formula	space group	functional	result
ReTe2	P63/mmc	rev-vdW-DF2	cell volume V 156.2 Å³; number of formula units Z 2
Ni2MnIn	Fm-3m, No. 225	r²SCAN	cell volume V (16 atoms) 218.9 Å³
CsKGa2Pb2	P4mm, No. 99	GGA-PBEsol	cell volume V (6 atoms) 203.9 Å³
RbHgF2	I4/mmm, No. 139	r²SCAN	cell volume V (16 atoms) 317.4 Å³